Simulation summary

pyrochlore lanthanum dititanate (Fd$\bar{3}$m), holes | r2SCAN + spin-orbit coupling | 900 K Seebeck coefficient when doped to 1e+18 carriers per cubic centimeter: 810 uV/K | 900 K Seebeck coefficient when doped to 1e+19 carriers per cubic centimeter: 612 uV/K | 900 K Seebeck coefficient when doped to 1e+20 carriers per cubic centimeter: 414 uV/K | 900 K Seebeck coefficient when doped to 1e+21 carriers per cubic centimeter: 218 uV/K
Al$_2$As$_4$CaSr$_2$ (C2/m), holes | HSE06 + spin-orbit coupling | 900 K Seebeck coefficient when doped to 1e+18 carriers per cubic centimeter: 228 uV/K | 900 K Seebeck coefficient when doped to 1e+19 carriers per cubic centimeter: 449 uV/K | 900 K Seebeck coefficient when doped to 1e+20 carriers per cubic centimeter: 265 uV/K | 900 K Seebeck coefficient when doped to 1e+21 carriers per cubic centimeter: 97 uV/K